Computed values

magnesium zirconium nitride (MgZrN2) in I4_1/amd, #141, aluminum at the zirconium position (AlZr), in the growth limit that most favours this defect
functional: r²SCAN with HSE06 band edges
formation energy in the +1 charge state with the Fermi level at the valence band maximum: 3.10 eV
formation energy in the 0 charge state with the Fermi level at the valence band maximum: 2.79 eV
formation energy in the -1 charge state with the Fermi level at the valence band maximum: 2.79 eV

Dion–Jacobson layered perovskite CsBa2Ta3O10, barium on the cesium site (BaCs), in the growth limit that most favours this defect
functional: r²SCAN with HSE06 band edges
remark: further charges may be stable
formation energy in the +1 charge state with the Fermi level at the valence band maximum: -3.47 eV

LaSe2 in P21/c, Sb on Se's site, site 4e at 0.5 0.68 0.38, in the growth that favours it most
functional: r²SCAN+rVV10 with HSE06 band edges
remark: further charges may be stable
formation energy in the -1 charge state with the Fermi level at the valence band maximum: 1.02 eV

stibnite-type Bi2S3, oxygen at the sulfur position (OS), 4c site at fractional coordinates (0.21, 0.25, 0.31), growth optimized for forming this defect
functional: r²SCAN+rVV10 with HSE06 band edges
remark: further charges may be stable
formation energy in the +4 charge state with the Fermi level at the valence band maximum: -1.66 eV
formation energy in the +2 charge state with the Fermi level at the valence band maximum: -0.28 eV
formation energy in the 0 charge state with the Fermi level at the valence band maximum: 0.54 eV